Computed values

PET-OMAD-S (machine-learned potential) run on gallium antimonide finished: bulk modulus = 48 GPa; vs lab value: bulk modulus = 55 GPa (crystalline)
GGA-PBEsol run on Zr2MoN (P63/mmc) finished: lowest optical phonon at the zone centre (negative if imaginary) = -38.20 cm⁻¹